{"compound": "BiPtBr", "space_group": "P213", "method": "r2SCAN+rVV10", "unit cell volume (Z = 4) [Å³]": 304.8}